r2SCAN run on rhombohedral La2Ag12Al5 (#166) finished: distance between nearest aluminum atoms = 2.68 Å, nearest-neighbour Ag–Al distance = 2.70 Å, nearest-neighbour La–Ag distance = 3.35 Å
r2SCAN+SOC run on orthorhombic MgY3N (#47) finished: enthalpy of formation = -0.78 eV per atom
HSE06 run on rhombohedral BaMgSn2O6 (#146) (remark: doubtful: two programs disagree under PBEsol) finished: harmonic average of the effective mass of holes over crystal directions = 2.618 m0
r2SCAN run on HfFeRuAl (F-43m) finished: Hf 5d partial density of states at the Fermi level per eV per Hf atom = 0.081, Fe 3d partial density of states at the Fermi level per eV per Fe atom = 0.38, Ru 4d partial density of states at the Fermi level per eV per Ru atom = 0.11, Al 3p partial density of states at the Fermi level per eV per Al atom = 0.062
dielectric-dependent PBE0 run on a-La0.6Nb0.4O1.9 on top of GaN (remark: a learned potential made the glass) finished: calculated insulator band gap = 5.386 eV
r2SCAN run on BaTiRhP2 (I-4m2) (remark: metallic, and in good metals electrons carry most of the heat) finished: bulk modulus divided by modulus of rigidity = 2.26, longitudinal sound velocity vL = 4.77 km/s, shear-wave speed cs = 2.52 km/s, vm = 2.82 km/s, Debye temperature = 305 K, minimum lattice thermal conductivity = 0.72 W/m-K
r2SCAN+rVV10 run on KPb2LaSe4 (P2/m) finished: E_hull = 57 meV/atom, E_coh = 4.10 eV per atom, density = 6.31 g cm⁻³, energy of formation including the spin-orbit interaction = -1.267 eV per atom
r2SCAN run on orthorhombic FeGeOSe (#29) finished: total magnetic moment per atom = 0.00 μ_B/atom
PBEsol run on monoclinic GaAlTe2Se (#9) finished: enthalpy of formation = -0.43 eV per atom
r2SCAN run on hexagonal Ti4SiN3 (#194) finished: enthalpy of formation = -1.62 eV per atom
r2SCAN+U run on triclinic CaNiP2O7 (#2) finished: elastic stiffness C24 = 2.1 GPa, elastic stiffness C25 = -4.4 GPa, elastic stiffness C26 = 15.1 GPa, elastic stiffness C34 = 9.0 GPa, elastic stiffness C35 = 6.0 GPa, elastic stiffness C36 = -2.9 GPa
r2SCAN+U run on Na2NiSiO4 (Pc), neutral O vacancy finished: total magnetic moment change ΔM upon vacancy formation = 0.00 μ_B
r2SCAN run on TaCrPt2 (P4/mmm) finished: CIELAB lightness = 79, a* coordinate in CIELAB color space = -1, b* value = 0.00, C* = 1
r2SCAN+rVV10 run on tetragonal MgAl2Te4 (#121), at 600 K finished: cutoff frequency for 50% of the phonon heat transport in 100 nm grains = 50 cm-1, cutoff frequency for 90% of the phonon heat transport in 100 nm grains = 87 cm-1
r2SCAN run on tetragonal Cr3SnN (#115) finished: thermal pressure coefficient along the a axis at 300 K = 3.4 MPa/K, ∂Pb/∂T at constant strain at 300 K = 3.4 MPa/K, thermal pressure slope ∂Pth/∂T along c at 300 K = 4.5 MPa/K
rVV10 run on monoclinic PdP2S6 (#5) finished: enthalpy of formation = -0.28 eV per atom
HSE06 with spin–orbit coupling run on junction between In0.3125Al0.6875As0.6875Sb0.3125 and MgSe0.75S0.25 (substrate: InP(110)) (remark: this method failed a lab check: barrier for electrons) finished: band offset CBM(MgS0.25Se0.75) − CBM(In0.3125Al0.6875As0.6875Sb0.3125) = -0.071 eV
r2SCAN run on tetragonal Sc3FeRh4 (#123) finished: electronic density of states at the Fermi level N(EF) = 0.32 per eV per atom
r2SCAN+rVV10 run on monoclinic MgGaAlTe2Se2 (#5), at 600 K finished: phonon thermal conductivity in the a direction inside one 100 nm grain = 1.7 W/m-K, single-grain lattice thermal conductivity κl (b axis, 100 nm grain) = 1.9 W/m-K, κL ∥ c (within one 100 nm grain) = 1.6 W/m-K
r2SCAN+rVV10 run on CsC6HO4Cl2·2H2O (P21/c) finished: E_hull = 233 meV/atom, E_coh = 4.75 eV per atom, density = 2.55 g cm⁻³
r2SCAN run on Cr3CoRh4 (I4/mmm) finished: electronic density of states at the Fermi level N(EF) = 0.83 per eV per atom
r2SCAN+U run on triclinic nickel(II) dichromate (NiCr2O7) (#2) finished: density = 2.78 g cm⁻³, decomposition energy (negative if stable) = 32 meV/atom
PBEsol run on IrRu5 (Cmmm), -3% biaxial strain in the (001) plane finished: calculated band gap = 0.00 eV
r2SCAN run on monoclinic Co2Ni5Rh4 (#12) finished: spontaneous magnetization = 1.03 T, electron spin polarisation at εF = -55 %